Computed values

[r2SCAN+rVV10] YInTe2 (space group R3m): cell volume (hexagonal axes, Z = 3) = 404.2 Å³
[DFT-PBEsol] ZrHfO4 (space group I41/a): unit-cell volume (24 atoms) = 262.7 Å³, volume per atom = 10.95 Å³
[hybrid DFT (HSE06)] Cu3Ag2Ta (space group P4mm): cell volume (Z = 1) = 89.20 Å³, volume per atom = 14.87 Å³
[DFT (r2SCAN)] TiAlNaO4 (space group Pmc21): unit cell volume = 271.3 Å³, number of atoms in the cell = 28